First-principles data

At the DFT-r2SCAN level, yttrium orthotantalate (No. 14) shows a hole effective mass m_h* at 4° from [001] of 2.2 m0, a hole effective mass along the b axis of 2.4 m0 and a hole effective mass at 4° from the normal to the bc plane of 6.9 m0.

According to r2SCAN+U, CoP4O12 (P21) has a hole effective mass along the b axis of 4.1 m0 and a [101] hole mass of 8.1 m0.

At the DFT-r2SCAN level, Zn3In2O6 (No. 1) shows a hole mass 21° off the a-axis of 1.5 m0, a hole effective mass along a direction 20° from [1−10] of 1.6 m0 and an effective hole mass along the ab-plane normal of 12 m0.

At the r2SCAN+rVV10 level, Ba3LaBiS6 (No. 167) shows a valence-band hole effective mass within the ab plane of 2.1 m0 and a m_h* along c of 0.84 m0.

At the r2SCAN+rVV10 level, NH4Gd(C2O4)2·H2O (P2/c) shows a m_h* along c of 2.1 m0 and an effective hole mass m_h along the reciprocal axis a* of 6.9 m0.

At the r2SCAN+rVV10 level, C7H5NSSe (P21/c) shows a hole effective mass along the b axis of 4.0 m0, a hole effective mass m_h* at 11° from [001] of 21 m0 and a hole effective mass at 11° from the normal to the bc plane of 36 m0.

At the r2SCAN+rVV10 level, C15H9ClO2 (No. 2) shows an effective mass of holes at 20° to the ab-plane normal of 5.3 m0, a hole effective mass along a direction 17° from [110] of 14 m0 and a hole effective mass along a direction 24° from [1−10] of 28 m0.

According to DFT-r2SCAN, GdCuOTe (No. 129) has a valence-band hole effective mass within the ab plane of 0.39 m0 and a m_h* along c of 2.2 m0.

At the r2SCAN+rVV10 level, Fr2KI3 (No. 164) shows a valence-band hole effective mass within the ab plane of 4.2 m0 and a m_h* along c of 4.1 m0.

At the DFT-r2SCAN level, Li2Ti2CoIrGe2 (P-4m2) shows a valence-band hole effective mass within the ab plane of 1.4 m0 and a m_h* along c of 3.2 m0.

According to r2SCAN+rVV10, C6H6N2O4 (No. 7) has a hole effective mass along a direction 23° from [101] of 7.9 m0, a hole effective mass along the b axis of 8.1 m0 and a hole mass 27° off the a-axis of 22 m0.

According to r2SCAN+rVV10, PbIn2I8 (No. 12) has a hole effective mass along the b axis of 1.2 m0, a [10−1] hole mass of 1.9 m0 and an effective mass of holes at 24° to the ab-plane normal of 2.6 m0.

At the r2SCAN+U level, Ba2CmWO6 (C2/m) shows a hole effective mass along the b axis of 1.1 m0 and a m_h* along c of 1.3 m0.

According to DFT-r2SCAN, Na2BeGeS4 (No. 82) has a valence-band hole effective mass within the ab plane of 1.2 m0 and a m_h* along c of 0.51 m0.

At the DFT-r2SCAN level, Ba2Pb2YCu3O8 (P2221) shows a m_h* along c of 0.70 m0 and a hole effective mass along the a axis of 1.2 m0.

At the DFT-r2SCAN level, HgAl2O4 (No. 82) shows a valence-band hole effective mass within the ab plane of 2.7 m0 and a m_h* along c of 9.4 m0.

At the r2SCAN+rVV10 level, C15H18Cl2S2 (No. 15) shows a hole mass 11° off the a-axis of 7.0 m0, a hole effective mass along the b axis of 7.5 m0 and an effective mass of holes at 11° to the ab-plane normal of 30 m0.

According to r2SCAN+U, TbCrTeO6 (No. 163) has a valence-band hole effective mass within the ab plane of 4.2 m0 and a m_h* along c of 6.0 m0.

At the DFT-r2SCAN level, Li2CeHgSe4 (No. 10) shows a [101] hole mass of 0.35 m0, a hole effective mass along the b axis of 1.1 m0 and a [10−1] hole mass of 3.8 m0.

At the DFT-r2SCAN level, KNaMnH9 (No. 62) shows a hole effective mass along the b axis of 3.3 m0 and a hole effective mass along the a axis of 6.4 m0.

At the DFT-r2SCAN level, La3DyO6 (No. 148) shows a valence-band hole effective mass within the ab plane of 6.3 m0 and a m_h* along c of 14 m0.

At the r2SCAN+rVV10 level, polonium(II) sulfide (No. 1) shows a hole effective mass along a direction 12° from [10−1] of 0.15 m0, a hole mass 26° off the a-axis of 0.41 m0 and a hole effective mass m_h* at 12° from the b* axis of 1.4 m0.

According to DFT-r2SCAN, CaGe3Se4 (No. 6) has a hole mass 9° off the a-axis of 0.17 m0, a hole effective mass along the b axis of 0.40 m0 and an effective mass of holes at 9° to the ab-plane normal of 0.42 m0.

At the r2SCAN+rVV10 level, BaAgVS4 (No. 11) shows a hole effective mass at 4° from the normal to the bc plane of 0.91 m0, a hole effective mass along the b axis of 1.6 m0 and a hole effective mass m_h* at 4° from [001] of 2.6 m0.